DFT results

Au4In3Sb (space group Pmm2, #25), substitutional Hg on the Au site (Hg_Au) (next to 2 Au, 3 In and 4 Sb), 6.25% Hg doping
functional: WC
density of states within about 0.4 eV of the Fermi level: 0.337 states/eV per atom

MnSn6 (space group Cmcm, #63), 2 GPa
functional: GGA-PBEsol
density of states within about 0.4 eV of the Fermi level: 0.615 states/eV per atom
spin polarisation near the Fermi level: -15.05 %
largest spin moment on one atom: 3.091 μB

Ag4CuIn (space group P4/mmm), Mg substituting for Ag (13-fold site), 1 in 16
functional: HSE
remark: doubtful
density of states within about 0.4 eV of the Fermi level: 0.266 states/eV per atom

Ag3As2O8 (space group P-1, #2)
functional: HSE
density of states within about 0.4 eV of the Fermi level: 0.218 states/eV per atom